Simulation summary

1. In₂CaO₄ (Cm): HSE06 E_form -1.94 eV per atom
2. Mn₃Li₅O₈ (P2/m): r2SCAN+U E_form -2.15 eV per atom
3. ScYS₃ (Pnma): HSE06 E_form -2.23 eV per atom
4. Be₆Fe₆Sc (Immm): r2SCAN E_form -0.06 eV per atom
5. RbGeBr₃ (P2₁): r2SCAN+rVV10 E_form -1.18 eV per atom
6. Ge₃TeSe₂ (R3m): r2SCAN+D4 E_form -0.16 eV per atom
7. BiLiS₂ (R3̄m): r2SCAN E_form -0.85 eV per atom
8. LaPCl (C2/m): r2SCAN+rVV10 E_form -2.00 eV per atom
9. VZrSiN (R3m): PBE E_form -0.83 eV per atom
10. Ir₃Tc₃TiB₃ (P6₃mc): r2SCAN E_form -0.45 eV per atom
11. chalcopyrite AlGaAs₂: optB86b-vdW E_form -0.42 eV per atom
12. PdYLiGe₂ (I4̄m2): r2SCAN E_form -0.80 eV per atom
13. HfZrNb2N4 (P-6m2): PET-MAD-S 1.6 (machine-learned potential) E_form -1.65 eV per atom
14. FeNaO₃ (R3̄): r2SCAN+U E_form -1.36 eV per atom
15. Sc₂LuMg₃ (P3̄m1): PBEsol E_form -0.02 eV per atom
16. Al₂PtMg₆ (P6̄2m): r2SCAN E_form -0.25 eV per atom
17. MoTiAs₂ (Pmc2₁): r2SCAN E_form -0.66 eV per atom
18. Ag₂Na (Fd3̄m): PET-OMAD-S (machine-learned potential) E_form -0.05 eV per atom
19. Si6Ge5Sn (P3m1): PBE E_form 0.07 eV per atom
20. NaAlI4 (I-4): r2SCAN+rVV10 E_form -0.97 eV per atom
21. TaTlO₃ (Ima2): r2SCAN E_form -2.48 eV per atom
22. YNiP (P63/mmc): r2SCAN E_form -1.33 eV per atom
23. Pb₂ScSbO₆ (Fm3̄m): PBEsol E_form -1.95 eV per atom
24. SnPb₂Li (Fm3̄m): rev-vdW-DF2 E_form -0.05 eV per atom
25. Hg₃AsS₄Cl (P31c): r2SCAN+rVV10 E_form -0.28 eV per atom
26. TiSiC₂ (P3m1): PBEsol E_form -0.11 eV per atom
27. AlGaAu₂Cs (P4/nmm): r2SCAN E_form -0.28 eV per atom
28. α-ThSi2-type LaSi₂: PET-OMAD-S (machine-learned potential) E_form -0.62 eV per atom [lab value: formation enthalpy -183 kJ/mol, or -0.633 eV/atom (298 K)]
29. ZnTe: r2SCAN E_form -0.57 eV per atom [lab value: formation enthalpy -119.2 kJ/mol (zincblende, 298 K)]
30. C₅H₂NCl₅ (P1): r2SCAN+rVV10 E_form -0.10 eV per atom
31. Cr₂LaB₆ (Immm): PBE E_form -0.53 eV per atom
32. BaCrSe3 (P63/mmc): PBE E_form -1.07 eV per atom